Computed values

Lu7Pt16Cu8Be (space group I4/mmm)
functional: r²SCAN
total magnetic moment: 0.00 μB per formula unit

VFePt2 (space group P4/mmm)
functional: rMS-RPBEl
remark: doubtful; other calculations of this phase find no net moment
magnetic moment per formula unit: 0.95 μB

L12 MnPt3 (space group Pm-3m)
functional: r²SCAN
total magnetic moment per formula unit: 4.6 μ_B

FeC2N2SeS (space group Cm)
functional: vdW-DF2
remark: not the ground state; doubtful: the cell isn't fully relaxed
net magnetic moment: 3.98 μB per formula unit

silver telluride (Ag2Te) (space group P-3m1)
functional: PBE
total magnetic moment: 0.00 μB/formula unit

InBr (space group P213)
functional: HSE06+D3
magnetic moment: 0.00 μB per formula unit

Ti4MnGa3 (space group Pmm2)
functional: r²SCAN
magnetic moment: 1.75 μB per formula unit

NaAg2SbO4 (space group P4122)
functional: r²SCAN
net magnetic moment: 0.00 μB per formula unit

Pt3Bi4 (space group P-3m1)
functional: r2SCAN+D4
net magnetic moment: 0.00 μB/formula unit

Rb4Ce3ScTe8 (space group R-3m)
functional: r2SCAN+rVV10
net moment per formula unit: 0.00 μB

CuAu2TaTe4 (space group P4_2/n)
functional: r²SCAN
total spin moment per formula unit: 0.00 μB

Fe2Pt3 (space group Fdd2)
functional: r²SCAN
magnetic moment: 7.72 μB/formula unit